Calculated properties

- α-MoB(001) covered by tetragonal Mo5Si3(100): r²SCAN+rVV10 work of separation 4.38 J/m2, shortest film–substrate distance 1.98 angstrom, Φ(Mo5Si3) − Φ(MoB) -0.07 eV
- tetragonal Ba3SiO5(001) covered by cubic V3Sb(100): r²SCAN+rVV10 (remark: this method failed a lab check: work of separation) work of separation 1.67 J/m2
- hexagonal WS2(0001) covered by hexagonal Nb4AlC3(0001): r²SCAN+rVV10 (remark: this method failed a lab check: work of separation) work of separation 2.08 J/m2
- tetragonal TeO2(101) covered by tetragonal MgF2(100): r²SCAN+rVV10 work of separation 0.43 J/m2, shortest film–substrate distance 2.09 angstrom, interfacial dipole 0.86 eV
- Pmc21 AlGaN2(010) [wurtzite (10-10)] on Fddd Ag2SeO4(001): r²SCAN+rVV10 work of separation 1.80 J/m2, shortest film–substrate distance 1.97 angstrom, interfacial dipole -0.63 eV
- monoclinic In6S7(101) covered by trigonal Nd2O2Se(0001): r²SCAN+rVV10 work of separation 0.551 J/m2, shortest film–substrate distance 2.12 angstrom, interfacial dipole -0.635 eV
- tetragonal Ta4N5(100) covered by CrB-type NiB(010), fit 2: r²SCAN+rVV10 work of separation 2.30 J/m2, shortest film–substrate distance 1.94 angstrom, Φ(NiB) − Φ(Ta4N5) 1.62 eV
- rock-salt KI(100) covered by orthorhombic Ti3B4(001): r²SCAN+rVV10 (remark: this method failed a lab check: work of separation) work of separation 0.33 J/m2
- X1-La2SiO5(010) covered by C15 NdPt2(111): r²SCAN+rVV10 (remark: this method failed a lab check: work of separation) work of separation 1.68 J/m2
- tetragonal CdSnP2(110) covered by B2 VTc(110): r²SCAN+rVV10 (remark: this method failed a lab check: work of separation) work of separation 2.91 J/m2
- Fd-3m NdMg2(110) on F-43m BeS(110): r²SCAN+rVV10 (remark: this method failed a lab check: work of separation) work of separation 1.07 J/m2
- trigonal Ge2Sb2Te5(0001) covered by CsCl-type YbPd(111): r²SCAN+rVV10 (remark: this method failed a lab check: work of separation) work of separation 1.66 J/m2
- anti-bixbyite Mg3P2(100) covered by monoclinic Ni3Sn4(001): r²SCAN+rVV10 (remark: this method failed a lab check: work of separation) work of separation 1.42 J/m2
- Pm-3m YAg(111) on P-3m1 ZrS2(0001): r²SCAN+rVV10 (remark: this method failed a lab check: work of separation) work of separation 2.06 J/m2
- tetragonal CuInSe2(110) covered by PbFCl-type LaSF(001): r²SCAN+rVV10 work of separation 0.637 J/m2, shortest film–substrate distance 2.27 angstrom, interfacial dipole -0.307 eV
- ZrSiO4(100) (zircon structure) covered by W(110): r²SCAN+rVV10 (remark: this method failed a lab check: a work of adhesion's change between two substrates) work of separation 1.22 J/m2, W_adh (upper limit 2 × metal surface energy) 1.22 J/m2, contact angle (CA) 133 deg
- monoclinic ZnAs2(010) covered by tetragonal Bi2O2Te(103): r²SCAN+rVV10 work of separation 0.36 J/m2, shortest film–substrate distance 2.74 angstrom, interfacial dipole -0.12 eV
- cubic La2Hf2O7(110) covered by cubic Nb3Sn(110): r²SCAN+rVV10 (remark: this method failed a lab check: work of separation) work of separation 1.40 J/m2
- cubic GaN(110) covered by cubic NaBr(100): r²SCAN+rVV10 work of separation 0.377 J/m2, shortest film–substrate distance 2.50 angstrom, interfacial dipole -0.557 eV
- Pnnm CaCl2(010) on Pm-3m Ca3PN(100): r²SCAN+rVV10 work of separation 0.91 J/m2, shortest film–substrate distance 2.14 angstrom, interfacial dipole 1.09 eV
- rhombohedral Bi(0001) covered by hexagonal Ta2GaC(0001): r²SCAN+rVV10 work of separation 1.67 J/m2, shortest film–substrate distance 2.80 angstrom, Φ(Ta2GaC) − Φ(Bi) 1.07 eV
- tetragonal TeO2(101) covered by trigonal HfSe2(0001), fit 2: r²SCAN+rVV10 work of separation 0.241 J/m2, shortest film–substrate distance 3.23 angstrom, interfacial dipole -0.121 eV
- hexagonal GaS(0001) covered by hexagonal V2AlC(0001): r²SCAN+rVV10 (remark: this method failed a lab check: work of separation) work of separation 1.63 J/m2
- trigonal Mg4Ta2O9(0001) covered by cubic YZn(111): r²SCAN+rVV10 (remark: this method failed a lab check: work of separation) work of separation 2.17 J/m2
- tetragonal CaO2(001) covered by scheelite CaWO4(001): r²SCAN+rVV10 work of separation 0.468 J/m2, shortest film–substrate distance 2.39 angstrom, interfacial dipole -0.0536 eV
- tetragonal Sr4P2O(001) covered by rhombohedral KPrO2(10-14): r²SCAN+rVV10 work of separation 0.692 J/m2, shortest film–substrate distance 2.45 angstrom, interfacial dipole -1.37 eV
- R-3m SrCN2(01-12) on I4mm Pb2ZrTiO6(110) [perovskite (100)]: r²SCAN+rVV10 work of separation 1.19 J/m2, shortest film–substrate distance 2.20 angstrom, interfacial dipole -1.05 eV
- Pm-3m HoRh(111) on P63/mmc Ti2AlC(0001): r²SCAN+rVV10 work of separation 3.86 J/m2, shortest film–substrate distance 2.45 angstrom, Φ(HoRh) − Φ(Ti2AlC) -1.07 eV
- thortveitite-type In2Si2O7(010) covered by cubic InSb(110): r²SCAN+rVV10 work of separation 1.17 J/m2, shortest film–substrate distance 2.15 angstrom, interfacial dipole 0.105 eV
- cubic TiPtGe(100) covered by tetragonal NbPd3(001): r²SCAN+rVV10 (remark: this method failed a lab check: work of separation) work of separation 3.50 J/m2
- orthorhombic SrSnO3(001) covered by cubic SrTl(110): r²SCAN+rVV10 (remark: this method failed a lab check: work of separation) work of separation 2.04 J/m2
- tetragonal AgYTe2(100) covered by cubic BaSe(100): r²SCAN+rVV10 work of separation 0.23 J/m2, shortest film–substrate distance 3.53 angstrom, interfacial dipole -0.26 eV